DFT results

Fe2Pd in Fd-3m
functional: r2SCAN
unit cell volume (24 atoms): 313.2 Å³

Ba2ZrSnO6 in Fm-3m
functional: PET-OMAD-S (machine-learned potential)
volume of the unit cell: 572.3 Å³
number of atoms in the cell: 40

IrRh3Cu in #8
functional: r2SCAN+D3(BJ)
volume of the conventional unit cell: 132.6 Å³
number of atoms in the cell: 10
volume per atom: 13.26 Å³

La2Pt2Ag in #65
functional: PBEsol
volume of the conventional unit cell: 239.5 Å³
number of atoms in the cell: 10

VFePd6 in #123
functional: r2SCAN
volume of the conventional unit cell (8 atoms): 115.5 Å³

Ta2O5 in #8
functional: BLYP
unit cell volume: 569.2 Å³
number of atoms in the cell: 42
volume per atom: 13.55 Å³

Cs3Mg2Cl7 in I4/mmm
functional: r2SCAN+rVV10
unit cell volume (24 atoms): 683.0 Å³

Hg2GeI6 in #12
functional: r2SCAN+rVV10
cell volume (Z = 2): 688.9 Å³

K2BaSn2S4 in C2/m
functional: r2SCAN+rVV10
volume of the unit cell (Z = 2): 530.5 Å³

CdHgZn2Se4 in #156
functional: HSE06
cell volume (8 atoms): 209.1 Å³

In2SnP in P63/mmc
functional: r2SCAN
unit cell volume: 196.5 Å³
number of atoms in the cell: 8
volume per atom: 24.56 Å³

TlWF6 in #166
functional: r2SCAN
cell volume (hexagonal axes): 401.5 Å³
number of atoms in the cell: 24

cadmoselite (CdSe)
functional: MS2
unit-cell volume (Z = 2): 114.9 Å³
volume per atom: 28.72 Å³

NaSn2As2 in #166
functional: r2SCAN
unit cell volume (hexagonal axes): 388.4 Å³
number of formula units Z: 3

NaAgCl4 in #14
functional: r2SCAN+rVV10
volume of the conventional unit cell (Z = 2): 289.2 Å³
volume per atom: 24.10 Å³

SnPb2SiO8 in #65
functional: LDA
cell volume V: 278.7 Å³
number of formula units Z: 2